1. aluminum-doped zinc-blende SiC (N_Al = 10^18.9 cm⁻³, T_growth = 1800 °C, anion share = 0.8): our DFT code (r²SCAN) log₁₀(p/cm⁻³) 18.75, log₁₀ solid solubility (cm⁻³) 20.30, supersaturation of the dopant -0.858 eV
2. Nb-doped WS2 (10^20.7 cm⁻³) grown at 1100 °C with an anion share of 0.8: HSE06 defect energies in mass action log₁₀(p/cm⁻³) 20.70, log₁₀ solid solubility (cm⁻³) 20.66, supersaturation of the dopant 0.0325 eV
3. 1200 °C-grown Si with 10^19.95/cm³ B doping: HSE (25% exact exchange in Si, 33% in Ge) defect energies with mass action log₁₀(p/cm⁻³) 19.95, supersaturation of the dopant 0.146 eV
4. 10^20.35 cm⁻³ Ga-doped Ge after growth at 400 °C in 10^−1 bar of hydrogen followed by an anneal at 300 °C: HSE (25% exact exchange in Si, 33% in Ge) defect energies in mass action log₁₀(p/cm⁻³) 20.35
5. P-doped ZnTe (10^16.75 cm⁻³) grown at 1000 °C with an anion share of 0.2: our DFT code (r²SCAN) log₁₀(p/cm⁻³) 18.08, common logarithm of the compensating charge per cubic centimetre 12.93, supersaturation of the dopant -1.54 eV
6. Na-doped SnO (10^18.8 cm⁻³) grown at 500 °C with an anion share of 1: our DFT code (r²SCAN) log₁₀(p/cm⁻³) 19.38, acceptor ionization energy EA 0.0606 eV, log₁₀ solid solubility (cm⁻³) 19.75, supersaturation of the dopant -0.213 eV
7. Ga-doped (10^20 cm⁻³) SiGe with x_Ge = 35% and a growth temperature of 400 °C: our DFT code (r²SCAN) log₁₀(p/cm⁻³) 20.00, acceptor ionization energy EA 0.0288 eV, supersaturation of the dopant 0.125 eV
8. gallium-doped zinc-blende SiC (N_Ga = 10^19 cm⁻³, T_growth = 2200 °C, anion share = 1): HSE06 defect energies in mass action log₁₀(p/cm⁻³) 18.20, supersaturation of the dopant -0.328 eV
9. GaP grown in a hydrogen ambient (10^−2 bar, 700 °C, anion share 0.2) with Mg at a doping level of 10^15.4 cm⁻³ and given a post-growth anneal at 500 °C: VASP (PBEsol) log₁₀(p/cm⁻³) 15.40, log₁₀ solid solubility (cm⁻³) 18.17, supersaturation of the dopant -0.678 eV
10. Zn-doped GaSb (10^20.21 cm⁻³) grown at 450 °C with an anion share of 0.6: VASP (PBEsol) log₁₀(p/cm⁻³) 20.21, acceptor ionization energy EA 0.0105 eV, common logarithm of the compensating charge per cubic centimetre 13.85, supersaturation of the dopant -0.222 eV
11. 1200 °C-grown Si with 10^19.4/cm³ Ga doping: VASP (PBEsol with hybrid band edges) log₁₀(p/cm⁻³) 19.40, acceptor ionization energy EA 0.0431 eV
12. Si with 5% Ge, doped with 10^20.7 cm⁻³ B, grown at 900 °C: VASP (PBEsol with hybrid band edges) log₁₀(p/cm⁻³) 20.68, log₁₀ solid solubility (cm⁻³) 19.35, supersaturation of the dopant 0.682 eV